DFT results

Calculations on Bi2 Ca2 Sr1 (P-3m1) with r²SCAN+SOC yield a conventional cell volume (5 atoms) of 190.5 Å³.

With PBE, we obtain for Nb8Sb (R-3) a conventional cell volume (hexagonal axes, 27 atoms) of 498.1 Å³.

With r2SCAN, we obtain for Ag1 Pd1 Zr1 (I4mm) a conventional cell volume (Z = 2) of 107.8 Å³.

Calculations on As2 Bi3 Ca3 P1 Se3 (Cm) with r2SCAN yield a conventional cell volume of 644.0 Å³ and a number of formula units Z of 2.